DFT results

Y5Ga3 [P4/ncc] by r²SCAN → colour CIELAB (L*) 75, colour CIELAB (a*) 5, colour CIELAB (b*) 18, colour CIELAB (C*) 19
AlIrFeNb [F4̄3m, No. 216] by r²SCAN → colour CIELAB (L*) 76, colour CIELAB (a*) 1, colour CIELAB (b*) 0.00, colour CIELAB (C*) 1
Au₃Pd₂Ca [P6/mmm, No. 191] by r²SCAN → colour CIELAB (L*) 77, colour CIELAB (a*) 4, colour CIELAB (b*) 1, colour CIELAB (C*) 4
Pd6ZnBi [P4/mmm] by r²SCAN → colour CIELAB (L*) 85, colour CIELAB (a*) 0.00, colour CIELAB (b*) 1, colour CIELAB (C*) 1
Ga₈Rh₂Co [C2/m, No. 12] by r²SCAN → colour CIELAB (L*) 76, colour CIELAB (a*) 0.00, colour CIELAB (b*) -1, colour CIELAB (C*) 1
Pt₂Mg [C2/m, No. 12] by r²SCAN → colour CIELAB (L*) 80, colour CIELAB (a*) 2, colour CIELAB (b*) 0.00, colour CIELAB (C*) 2
Al₆PdNi₅ [Cmmm, No. 65] by r²SCAN → colour CIELAB (L*) 65, colour CIELAB (a*) 3, colour CIELAB (b*) -14, colour CIELAB (C*) 14
Zr2MoIr [P4/mmm] by r²SCAN → colour CIELAB (L*) 79, colour CIELAB (a*) 0.00, colour CIELAB (b*) -1, colour CIELAB (C*) 1
BiPd₅Te [P4/mmm, No. 123] by r²SCAN → colour CIELAB (L*) 77, colour CIELAB (a*) 2, colour CIELAB (b*) 9, colour CIELAB (C*) 9
Sc4Bi2AsTe [P2/m] by r²SCAN+rVV10 → colour CIELAB (L*) 70, colour CIELAB (a*) -1, colour CIELAB (b*) -5, colour CIELAB (C*) 5
Sn₆NiBa₂ [P3̄m1, No. 164] by r²SCAN → colour CIELAB (L*) 78, colour CIELAB (a*) 2, colour CIELAB (b*) -1, colour CIELAB (C*) 3
TlGd [P4/mmm, No. 123] by r²SCAN → colour CIELAB (L*) 78, colour CIELAB (a*) -4, colour CIELAB (b*) 1, colour CIELAB (C*) 4